PBEsol run on Sn2GeSe3 in P3m1 finished: lowest optical-branch frequency at the BZ center (negative for an imaginary mode) = 15.24 cm-1
LDA run on K3RbS2 in P-4m2, at 0.5 GPa finished: lowest optical-branch frequency at the BZ center (negative for an imaginary mode) = 76.80 cm-1
PBEsol run on SnGe5S2Te4 in Cm, +1% uniaxial strain along [100] finished: lowest optical-branch frequency at the BZ center (negative for an imaginary mode) = 42.99 cm-1
PBEsol run on AlBP2 in R3m, +2% uniaxial strain along [0001] finished: lowest optical-branch frequency at the BZ center (negative for an imaginary mode) = 135.1 cm-1, κl,avg (300 K) = 61.92 W/m·K, κL perpendicular to c at 300 K = 63.11 W/m·K, lattice thermal conductivity in the c direction at 300 K = 59.53 W/m·K, mean κ_lat of the monoisotopic crystal at T = 300 K = 62.90 W/m·K
r2SCAN run on UReB3 in P63/mmc, +0.8% uniaxial strain along [11-20] finished: lowest optical-branch frequency at the BZ center (negative for an imaginary mode) = 120.2 cm-1
PET-OMat-S (machine-learned potential) run on Mg5PdSn in P4/mmm finished: lowest optical-branch frequency at the BZ center (negative for an imaginary mode) = 90.70 cm-1
r2SCAN run on CoPdNi2N in P4/mmm finished: lowest optical-branch frequency at the BZ center (negative for an imaginary mode) = 137.5 cm-1
vdW-DF3-opt1 run on α-TiPt finished: lowest optical-branch frequency at the BZ center (negative for an imaginary mode) = 67.64 cm-1